First-principles data

| Formula | Symmetry | Theory | Cell volume (hexagonal axes, 30 atoms) [Å³] |
|---|---|---|---|
| MgAl$_{2}$HfO$_{6}$ | No. 146 | PBEsol | 291.7 |